Task: estimate the PBEsol result for Ti5Te2Se2 in C2/m.
Answer: cell volume 340.4 Å³, number of atoms in the cell 18 and volume per atom 18.91 Å³

Task: estimate the PET-MAD-S 1.6 (machine-learned potential) result for B2 W0.5Mo0.5.
Answer: unit cell volume (2 atoms) 31.81 Å³